formula	symmetry	system	theory	remark	result
EuNi4B	P6/mmm	151Eu Mössbauer spectrum	r2SCAN	-	average isomer shift relative to EuF3 -2.5 mm/s
BaMgO2	P3121	-	r2SCAN	-	basal-plane hole effective mass 11 m_0; hole effective mass along the c axis 6.6 m_0
orthorhombic ErAu3	Pmmn	-	r2SCAN	-	400–700 nm absorption cross section per volume of a sphere in water in the small-particle limit 25 μm²/μm³; 700–1350 nm absorption cross section per volume of a sphere in water in the small-particle limit 4.8 μm²/μm³
cubic AuZn(100)/orthorhombic Tl2BeF4(001) stack	-	-	r2SCAN+rVV10	this method failed a lab check: work of separation	separation work 0.546 J m-2
monoclinic In2Se	C2/m	-	HSE06	-	computed band gap 0.0 eV
monoclinic NpO2Br	P2_1/m	-	HSE06	-	computed energy band gap of an isolated layer 2.35 eV
orthorhombic VS	Pnma	(110) facet, d_slab = 5.5 Å	r2SCAN	doubtful	electronic DOS in a window of about ±0.2 eV centered on the Fermi energy 0.440 states/eV per atom; degree of spin polarisation around E_F 73.36 %; highest spin moment of any atom 2.181 Bohr magnetons
cubic HgReO3	Pm-3m	-	r2SCAN+rVV10	-	crystallographic density D_x 12.15 g/cm^3; decomposition energy ΔE_d (compound minus competing phases) 363 meV/atom; cohesive energy E_c 4.52 eV per atom; total DOS at the Fermi energy 0.57 per eV per atom
SrMg(CO3)2	R-3	-	r2SCAN	-	V/N 11 Å^3/atom
hexagonal Ca4Ta2O9	P6_3/m	-	LDA	-	computed band gap 4.4 eV
Li4(BH4)(NH2)3	I213	-	r2SCAN	signs depend on the cell's orientation	SHG coefficient d14 0.02 pm/V
tetragonal HfZr2Pd4Sb4	I-42m	-	r2SCAN	-	n(Sb 5s) per atom summed over filled states 1.6; VBM-referenced center of mass of the occupied Sb 5s partial DOS -9.65 eV; n(Sb 5p) per atom summed over filled states 3.7; VBM-referenced center of mass of the occupied Sb 5p partial DOS -2.92 eV